PBE0 predicts that RbSb (space group P212121) (based on the r²SCAN-rVV10 crystal structure) has a calculated band gap of 1.76 eV. Measurements on RbSb (P212121) find a band gap of 0.88 eV.
r2SCAN gives Sc4Mg5Ni2 (space group P2/m) an energy of formation of -0.19 eV per atom.
r2SCAN+rVV10 predicts that BiTaTe2 (space group P1) has a resistivity times mean free path along worst axis of 273 ×10⁻¹⁶ Ω m².
HSE06 predicts that Ti3AlN (space group Pm-3m) (+3% biaxial strain in the (111) plane, other dimensions held) has a calculated band gap of 0.00 eV.